| compound | symmetry | case | theory | remark | Ead of H using HSE06 [eV] |
|---|---|---|---|---|---|
| ScTi4N6 | Cmcm | (130) surface | the study of adsorption in HSE06 (starting from r2SCAN's structures) | - | -0.63 |
| silver aluminium telluride(110) surface | I-42d, no. 122 | - | the study of adsorption in HSE06 (starting from r2SCAN's structures) | - | 0.78 |
| wurtz-stannite Cu2HgSiS4(010) surface | - | - | the study of adsorption in HSE06 (starting from r2SCAN's structures) | at this coverage | 1.16 |
| Ta2WRe | Fm-3m | (110) surface | the study of adsorption in HSE06 (starting from r2SCAN's structures) | - | -1.187 |
| lanthanum diphosphide(010) surface | Cc, no. 9 | - | the study of adsorption in HSE06 (starting from r2SCAN's structures) | at this coverage | -0.16 |
| HfPdGa(11-21) surface | P-62m, no. 189 | - | the study of adsorption in HSE06 (starting from r2SCAN's structures) | - | -0.984 |